Within r2SCAN+U, MgZnCoF6 (P-31c) (at 300 K) is found to have a median MFP of heat-carrying phonons of 23 nm, a median velocity of the phonons responsible for heat conduction of 2.9 km/s and a median lifetime of the phonons responsible for heat conduction of 7.0 ps.